Computed values

According to r2SCAN+rVV10, Ba₂Au₅Sb₃ (barium gold antimonide) in Ibam has an energy above hull of 30 meV/atom, a cohesive energy of 3.81 eV/atom, a states at Fermi level of 0.34 per eV per atom, an unenhanced Sommerfeld coefficient of 7.9 mJ/(mol K²), a density of 10.56 g/cm³ and a formation energy with spin-orbit coupling of -0.620 eV/atom.
According to PBEsol+DMFT, intermetallic Zr₃RuFe₂ in P4/mmm has an electronic heat capacity coefficient γ of 9.960 mJ/(mol K²).
At the PBEsol+DMFT level, BaCaNi in P21/m (-2% uniaxial strain along [100]) shows an electronic heat capacity coefficient γ of 3.828 mJ/(mol K²).
At the DFT (r2SCAN) level, Al₂CoIr₂PdTi₂ in P-4m2 shows an energy above hull of 14 meV/atom, a cohesive energy of 5.86 eV/atom, a states at Fermi level of 0.44 per eV per atom, an unenhanced Sommerfeld coefficient of 8.32 mJ/(mol K²), a density of 10.34 g/cm³ and a formation energy with spin-orbit coupling of -0.899 eV/atom.